DFT results

trigonal GeS3Se3Zr2 (space group P3m1, #156) by DFT-LDA => unit cell volume (Z = 1) 192.3 Å³, volume per atom 21.37 Å³
W2MoReS8 (space group P3m1) by GFN1-xTB (tight binding) (remark: doubtful: it relaxed to a cell whose proportions differ from the given one's by over 8%) => unit cell volume (Z = 1) 207.3 Å³
rhombohedral H6HgRuSr (space group R3m, #160) by r2SCAN+D3(BJ)+SOC => unit cell volume (hexagonal axes, 27 atoms) 299.2 Å³
hexagonal BaCF2O3Zn (space group P6_3/m, #176) by r2SCAN meta-GGA => unit cell volume (16 atoms) 200.2 Å³
tetragonal Cu12Ni5O (space group P-4m2, #115) by r2SCAN meta-GGA => unit cell volume (Z = 2) 401.0 Å³, volume per atom 11.14 Å³
rhombohedral cesium tin fluoride (CsSnF3) (space group R3m, #160) by rev-vdW-DF2 => unit-cell volume (hexagonal axes) 334.1 Å³, number of formula units Z 3, volume per atom 22.27 Å³
Hf4AlN2 (space group Cmcm) by r2SCAN meta-GGA => unit cell volume (Z = 4) 423.1 Å³, volume per atom 15.11 Å³
CsCl-type CuZr by rSCAN => cell volume V 34.38 Å³, number of formula units Z 1
TaNb5 (space group F-43m) by optB88-vdW => unit cell volume 454.8 Å³, number of formula units Z 4, volume per atom 18.95 Å³
orthorhombic Hf2NTa (space group Cmmm, #65) by optB86b-vdW => unit cell volume (8 atoms) 128.6 Å³, volume per atom 16.08 Å³
trigonal Al2As2InSb (space group P3m1, #156) by TM => unit-cell volume 158.8 Å³, number of formula units Z 1
BeW2CN2 (space group R3m) by r2SCAN meta-GGA => volume of the unit cell (hexagonal axes, 18 atoms) 168.7 Å³
tetragonal Os3V2 (space group I4/mmm, #139) by PET-OMat-S (machine-learned potential) => cell volume (10 atoms) 141.1 Å³
orthorhombic Co2Fe6Ni6PdPt (space group Fmm2, #42) by GGA-PBEsol => cell volume V 725.6 Å³, number of formula units Z 4
HfTi3Mn2 (space group P4/mmm) by r2SCAN meta-GGA => cell volume (6 atoms) 91.55 Å³, volume per atom 15.26 Å³
Mg5SeS4 (space group I4/mmm) by r2SCAN+rVV10 => cell volume 359.8 Å³, number of formula units Z 2, volume per atom 17.99 Å³
rhombohedral As2K4Zn (space group R-3m, #166) by GGA-PBE => volume of the conventional unit cell (hexagonal axes, 21 atoms) 787.6 Å³
CoTe7S7O29(SO3) (space group P1) by r2SCANh => unit-cell volume (Z = 1) 716.6 Å³
rhombohedral FeO3V (space group R3, #146) by r2SCAN meta-GGA (remark: doubtful) => conventional cell volume (hexagonal axes) 300.3 Å³, number of formula units Z 6
rosiaite-type strontium metaantimonate by r2SCANh => unit-cell volume (9 atoms) 129.8 Å³, volume per atom 14.42 Å³
molybdenum (Mo) by GGA-PBEsol => volume of the conventional unit cell 30.60 Å³, number of atoms in the cell 2, volume per atom 15.30 Å³
B2 HfRu (space group Pm-3m, #221) by SevenNet-0 (machine-learned potential) => unit cell volume 34.25 Å³, number of formula units Z 1
hexagonal Ba3Nb2O9Sr (space group P6_3/m, #176) by r2SCAN meta-GGA => unit cell volume (Z = 2) 495.6 Å³, volume per atom 16.52 Å³
Pb2Sc2O5 (space group C2/m) by r2SCAN meta-GGA => unit cell volume 281.7 Å³, number of formula units Z 2